At the DFT (PBEsol) level, Fe$_{6}$ZnGe (P4/mmm, tetragonal) shows a unit cell volume of 92.70 Å³ and a number of formula units Z of 1.
At the PET-MAD-S 1.6 (machine-learned potential) level, chalcopyrite AgAlSe2 (I-42d) shows a unit cell volume of 393.5 Å³ and a number of atoms in the cell of 16.
At the r2SCANh level, Mg$_{7}$Si$_{4}$O$_{14}$(OH)$_{2}$ (C2, monoclinic) shows a unit cell volume of 535.3 Å³ and a number of formula units Z of 2.
At the r2SCAN meta-GGA level, PbTiO$_{3}$ (R3m, rhombohedral) shows a unit cell volume (hexagonal axes, 15 atoms) of 187.9 Å³.
According to SevenNet-0 (machine-learned potential), Ba$_{3}$Cu$_{3}$SiGe$_{2}$ (R32, rhombohedral) has a unit cell volume (hexagonal axes, Z = 3) of 717.9 Å³.
At the PBE+D3(BJ) level, Pt3Se4Te2 (P3m1) shows a unit cell volume (Z = 1) of 189.2 Å³.
According to PET-MAD-S 1.6+D3(BJ) (machine-learned potential), t-HfO$_{2}$ has a unit cell volume (6 atoms) of 66.14 Å³.
At the DFT (PBEsol) level, In3Ga2As4Sb (R3m) shows a unit cell volume (hexagonal axes) of 815.5 Å³ and a number of formula units Z of 3.
At the r2SCAN meta-GGA level, Ga$_{2}$NAs (P3m1, trigonal) shows a unit cell volume of 66.94 Å³ and a number of formula units Z of 1.
At the PET-MAD-S 1.6+D3(BJ) (machine-learned potential) level, InAlGa₂P₄ (Pmm2, #25) shows a unit cell volume (8 atoms) of 170.2 Å³.
According to r2SCAN+rVV10, RaTe$_{3}$ (P4bm, tetragonal) has a unit cell volume (Z = 2) of 288.1 Å³.
According to r2SCAN+SOC, NbW$_{2}$Mo (Immm, orthorhombic) has a unit cell volume of 130.3 Å³ and a number of formula units Z of 2.
According to r2SCAN+D4, GeTa$_{2}$MoO$_{7}$(AsO$_{4}$)$_{2}$ (P2/c, monoclinic) has a unit cell volume of 509.5 Å³, a number of formula units Z of 2 and a volume per atom of 12.13 Å³.
At the HISS level, NbC (F$\bar{4}$3m, cubic) shows a unit cell volume of 110.1 Å³ and a number of atoms in the cell of 8.
According to r2SCAN+rVV10, TlCdSF (R$\bar{3}$m, rhombohedral) has a unit cell volume (hexagonal axes, 24 atoms) of 572.9 Å³.
At the MACE-MPA-0 (machine-learned potential) level, TaMo$_{2}$ (P$\bar{3}$m1, trigonal) shows a unit cell volume of 49.33 Å³, a number of atoms in the cell of 3 and a volume per atom of 16.44 Å³.